First-principles data

Tl2ZnGeSe4 (space group I-42m) by r²SCAN+rVV10 => net magnetization 0.00 Bohr magnetons per atom
Al3CrO6 (space group R3) by r²SCANh => highest magnetic moment on any atom 2.42 Bohr magnetons, magnetization 0.00 T, energy change from FM to the most stable non-FM ordering -2 meV per magnetic atom
CsYSCl2 (space group P4/mmm) by r²SCAN+rVV10 => enthalpy of formation -2.41 eV per atom
InAlO3 (space group R3m) by rev-vdW-DF2 => enthalpy of formation -2.47 eV per atom
HfTa4W (space group P4/mmm) by r²SCAN+rVV10 => net magnetization 0.00 Bohr magnetons per atom
aluminum chloride (AlCl3) (space group C2/m) by HSE06 => computed band gap 6.59 eV
Mn2O(SO4) (space group I4_1/amd) by r²SCAN+U => highest magnetic moment on any atom 4.15 Bohr magnetons, magnetization 0.00 T, energy change from FM to the most stable non-FM ordering -64.2 meV per magnetic atom
sodium tellurite (Na2TeO3) (space group P2_1/c) by rev-vdW-DF2 => net magnetization 0.00 Bohr magnetons per atom
alpha-aluminum fluoride (space group R-3c) by GW (G0W0@PBE) => computed band gap 12.54 eV; vs measured: band gap 11.0 eV (approximate value)
RbLuMg3Se5 (space group R3m) by r²SCAN+rVV10 => volume 27.3 A^3/atom
Tl2Hf3Se4Br6 (space group P-3) by HSE06 => computed E_g^dir 1.19 eV
Cd3Pb (space group Pm-3m) by r²SCAN (remark: doubtful) => D(E) averaged from about 0.4 eV below to about 0.4 eV above E_F 0.398 states/eV per atom